Simulation summary

| formula | method | one-dimensional root-mean-square displacement of oxygen at 0 K [pm] | one-dimensional root-mean-square displacement of oxygen at 300 K [pm] | one-dimensional root-mean-square displacement of aluminum at 0 K [pm] | one-dimensional root-mean-square displacement of aluminum at 300 K [pm] | one-dimensional root-mean-square displacement of silver at 0 K [pm] | one-dimensional root-mean-square displacement of silver at 300 K [pm] |
|---|---|---|---|---|---|---|---|
| 3R-AgAlO$_2$ | r²SCAN | 4.9 | 6.8 | 4.2 | 6.3 | 3.6 | 7.7 |